Crystal & Symmetry & Method & Result \\
\hline
Au$_3$LaSi$_2$ & C2/m & r2SCAN & EFG V$_{zz}$ (La) -2.72 ×10²¹ V/m²; quadrupole asymmetry parameter for lanthanum 0.63; magnitude of e²qQ/h at the La site 13.5 MHz; frequency of the uppermost La NQR line 2.78 MHz \\
IrNi$_2$Ba$_2$ & R-3m & r2SCAN+rVV10 & EFG V$_{zz}$ (Ba) -8.67 ×10²¹ V/m²; quadrupole asymmetry parameter for barium 0.00; magnitude of e²qQ/h at the Ba site 49.5 MHz; frequency of the uppermost Ba NQR line 24.7 MHz; EFG V$_{zz}$ (Ni) -1.66 ×10²¹ V/m²; quadrupole asymmetry parameter for nickel 0.00 \\
BaMgAlSn2 & I-4m2 & r2SCAN & EFG V$_{zz}$ (Ba) 3.98 ×10²¹ V/m²; quadrupole asymmetry parameter for barium 0.00; magnitude of e²qQ/h at the Ba site 22.7 MHz; frequency of the uppermost Ba NQR line 11.3 MHz; EFG V$_{zz}$ (Mg) -0.36 ×10²¹ V/m²; quadrupole asymmetry parameter for magnesium 0.00 \\
Ge$_2$ICl$_3$ & C2/m & r2SCAN+rVV10 & EFG V$_{zz}$ (I) -33.9 ×10²¹ V/m²; quadrupole asymmetry parameter for iodine 0.03; magnitude of e²qQ/h at the I site 564 MHz; frequency of the uppermost I NQR line 169 MHz \\